ZrIrCu4 (F-43m) by DFT-r2SCAN => color coordinate L* 78, a* -4, CIE 1976 b* coordinate -6, C* 8
Y3RhGa3Si2 (P-62m) by DFT-r2SCAN => color coordinate L* 76, a* 4, CIE 1976 b* coordinate -4, C* 6
La2MgNi4Ge3 (P-4m2) by DFT-r2SCAN => color coordinate L* 76, a* -1, CIE 1976 b* coordinate 7, C* 7
L12 Pd3Sn (Pm-3m) by DFT-r2SCAN => color coordinate L* 86, a* 0.00, CIE 1976 b* coordinate 4, C* 4
HfNb2Cr8Al (R3m) by DFT-r2SCAN => color coordinate L* 84, a* -2, CIE 1976 b* coordinate 3, C* 3
Y2Pd14B5 (I41/amd) by DFT-r2SCAN => color coordinate L* 79, a* 0.00, CIE 1976 b* coordinate 5, C* 5
CaCu (R-3m) by r2SCAN+rVV10 => color coordinate L* 87, a* -1, CIE 1976 b* coordinate 20, C* 20
La3P2Te (Immm) by r2SCAN+rVV10 => color coordinate L* 62, a* -1, CIE 1976 b* coordinate 0.00, C* 1
RhCu5Al6 (Cmmm) by DFT-r2SCAN => color coordinate L* 83, a* -2, CIE 1976 b* coordinate 0.00, C* 2
Y3HfNi8 (R3m) by DFT-r2SCAN => color coordinate L* 84, a* 2, CIE 1976 b* coordinate 6, C* 7
Ti2ZnB2 (Cmmm) by DFT-r2SCAN => color coordinate L* 74, a* 1, CIE 1976 b* coordinate 0.00, C* 1
Mg2Zn2In3 (Cmmm) by DFT-r2SCAN => color coordinate L* 93, a* -1, CIE 1976 b* coordinate 0.00, C* 1